Computed values

single-layer phosphorene supported on Pd(100); r2SCAN+rVV10 (remark: the sheet didn't stay whole); unrelaxed separation energy per unit area: 2.90 J m⁻²; monolayer–substrate separation: 1.98 angstrom; WF of the contact: 5.16 eV; vacuum level (VL) shift due to the added sheet: -0.612 eV
single-layer WS2 supported on IrO2(110); r2SCAN+rVV10; unrelaxed separation energy per unit area: 0.577 J m⁻²; monolayer–substrate separation: 2.15 angstrom; WF of the contact: 6.01 eV; vacuum level (VL) shift due to the added sheet: -0.663 eV
single-layer PtSe2 supported on Ta2Se; r2SCAN+rVV10; unrelaxed separation energy per unit area: 0.360 J m⁻²; monolayer–substrate separation: 3.235 angstrom; WF of the contact: 3.775 eV; vacuum level (VL) shift due to the added sheet: 0.760 eV
single-layer GaSe supported on TiSe2; r2SCAN+rVV10; unrelaxed separation energy per unit area: 0.236 J m⁻²; monolayer–substrate separation: 3.468 angstrom; WF of the contact: 5.514 eV; vacuum level (VL) shift due to the added sheet: -0.181 eV
monolayer Bi2Te3 on Ti(10-10); r2SCAN+rVV10 (remark: the sheet didn't stay whole); unrelaxed separation energy per unit area: 4.447 J m⁻²; monolayer–substrate separation: 1.559 angstrom; WF of the contact: 3.957 eV; vacuum level (VL) shift due to the added sheet: 0.641 eV
monolayer Sb2Te3 on Al(110); r2SCAN+rVV10; unrelaxed separation energy per unit area: 0.748 J m⁻²; monolayer–substrate separation: 2.517 angstrom; WF of the contact: 4.113 eV
single-layer ZrS3 supported on Ti3C2Cl2; r2SCAN+rVV10; unrelaxed separation energy per unit area: 0.273 J m⁻²; monolayer–substrate separation: 3.34 angstrom; WF of the contact: 4.38 eV; vacuum level (VL) shift due to the added sheet: 0.428 eV
single-layer BiOCl supported on Mo(110); r2SCAN+rVV10 (remark: the sheet didn't stay whole); unrelaxed separation energy per unit area: 1.93 J m⁻²; monolayer–substrate separation: 2.34 angstrom; WF of the contact: 4.65 eV; vacuum level (VL) shift due to the added sheet: -0.186 eV
monolayer h-BN on Sc(0001); r2SCAN+rVV10; unrelaxed separation energy per unit area: 1.622 J m⁻²; monolayer–substrate separation: 2.262 angstrom; WF of the contact: 3.676 eV; vacuum level (VL) shift due to the added sheet: -0.779 eV
monolayer ZrS2 on 1T-TaS2; r2SCAN+rVV10; unrelaxed separation energy per unit area: 0.259 J m⁻²; monolayer–substrate separation: 3.233 angstrom; WF of the contact: 5.191 eV; vacuum level (VL) shift due to the added sheet: 0.185 eV
single-layer SnS2 supported on Ag(110); r2SCAN+rVV10; unrelaxed separation energy per unit area: 0.979 J m⁻²; monolayer–substrate separation: 2.223 angstrom; WF of the contact: 4.151 eV; vacuum level (VL) shift due to the added sheet: 0.918 eV
single-layer HfSe2 supported on TaSe2; r2SCAN+rVV10; unrelaxed separation energy per unit area: 0.262 J m⁻²; monolayer–substrate separation: 3.398 angstrom; WF of the contact: 5.611 eV; vacuum level (VL) shift due to the added sheet: -0.064 eV
single-layer PtSe2 supported on Au(111); r2SCAN+rVV10; unrelaxed separation energy per unit area: 0.798 J m⁻²; monolayer–substrate separation: 2.64 angstrom; WF of the contact: 5.23 eV; vacuum level (VL) shift due to the added sheet: -0.407 eV
single-layer PtTe2 supported on TiN(100); r2SCAN+rVV10; unrelaxed separation energy per unit area: 0.800 J m⁻²; monolayer–substrate separation: 3.01 angstrom; WF of the contact: 2.86 eV; vacuum level (VL) shift due to the added sheet: 1.48 eV
monolayer Sb2Te3 on TaN(110); r2SCAN+rVV10 (remark: the sheet didn't stay whole); unrelaxed separation energy per unit area: 2.500 J m⁻²; monolayer–substrate separation: 2.496 angstrom; WF of the contact: 4.360 eV; vacuum level (VL) shift due to the added sheet: 0.174 eV
monolayer SnS on ZrC(100); r2SCAN+rVV10 (remark: the sheet didn't stay whole); unrelaxed separation energy per unit area: 0.842 J m⁻²; monolayer–substrate separation: 2.88 angstrom; WF of the contact: 4.03 eV; vacuum level (VL) shift due to the added sheet: 0.318 eV
single-layer ZrS3 supported on Hf(10-10); r2SCAN+rVV10 (remark: the sheet didn't stay whole); unrelaxed separation energy per unit area: 8.04 J m⁻²; monolayer–substrate separation: 1.33 angstrom; WF of the contact: 3.98 eV; vacuum level (VL) shift due to the added sheet: 0.545 eV
single-layer HfSe2 supported on Re(0001); r2SCAN+rVV10; unrelaxed separation energy per unit area: 1.23 J m⁻²; monolayer–substrate separation: 2.47 angstrom; WF of the contact: 5.04 eV
single-layer BiOCl supported on Ru(0001); r2SCAN+rVV10; unrelaxed separation energy per unit area: 0.580 J m⁻²; monolayer–substrate separation: 2.51 angstrom; WF of the contact: 5.16 eV; vacuum level (VL) shift due to the added sheet: -0.755 eV
single-layer PdSe2 supported on IrO2(110); r2SCAN+rVV10; unrelaxed separation energy per unit area: 0.957 J m⁻²; monolayer–substrate separation: 1.74 angstrom; WF of the contact: 6.04 eV; vacuum level (VL) shift due to the added sheet: -0.959 eV
single-layer ZrNCl supported on TiN(110); r2SCAN+rVV10 (remark: the sheet didn't stay whole); unrelaxed separation energy per unit area: 1.30 J m⁻²; monolayer–substrate separation: 2.37 angstrom; WF of the contact: 3.11 eV; vacuum level (VL) shift due to the added sheet: 1.43 eV
monolayer WSi2N4 on Mo(110); r2SCAN+rVV10; unrelaxed separation energy per unit area: 0.850 J m⁻²; monolayer–substrate separation: 2.40 angstrom; WF of the contact: 4.85 eV; vacuum level (VL) shift due to the added sheet: -1.69 eV
single-layer antimonene supported on W(110); r2SCAN+rVV10; unrelaxed separation energy per unit area: 1.861 J m⁻²; monolayer–substrate separation: 2.525 angstrom; WF of the contact: 4.961 eV; vacuum level (VL) shift due to the added sheet: -0.559 eV
single-layer TiS3 supported on Ti3C2Cl2; r2SCAN+rVV10; unrelaxed separation energy per unit area: 0.284 J m⁻²; monolayer–substrate separation: 3.331 angstrom; WF of the contact: 4.534 eV; vacuum level (VL) shift due to the added sheet: 0.522 eV